{"formula": "Na2Cu2PuSe4", "sg": "C2/m, #12", "xc": "DFT-r2SCAN", "states at the Fermi level per eV per atom of its element (Cu 3d)": 0.26, "states at the Fermi level per eV per atom of its element (Pu 6d)": 0.045, "states at the Fermi level per eV per atom of its element (Pu 5f)": 2.59, "states at the Fermi level per eV per atom of its element (Se 4p)": 0.21}
{"formula": "SrY2Ag", "sg": "P4mm, #99", "xc": "DFT-r2SCAN", "states at the Fermi level per eV per atom of its element (Sr 4d)": 0.54, "states at the Fermi level per eV per atom of its element (Y 4d)": 0.48, "states at the Fermi level per eV per atom of its element (Ag 4d)": 0.027}
{"formula": "Y2Au5Zn5", "sg": "Pmmm, #47", "xc": "DFT-r2SCAN", "states at the Fermi level per eV per atom of its element (Y 4d)": 1.09, "states at the Fermi level per eV per atom of its element (Au 5d)": 0.077, "states at the Fermi level per eV per atom of its element (Zn 3d)": 0.008}
{"formula": "VRhPt6", "sg": "P4/mmm, #123", "xc": "DFT-r2SCAN", "states at the Fermi level per eV per atom of its element (V 3d)": 1.68, "states at the Fermi level per eV per atom of its element (Rh 4d)": 1.87, "states at the Fermi level per eV per atom of its element (Pt 5d)": 1.07}